formula  symmetry  functional  remark  configurational energy (F-43m ordering taken as zero) [meV/atom]
BaPbUCoO₆  P4/nmm  HSE06  doubtful: it includes the strain energy of another functional's geometry  -25.24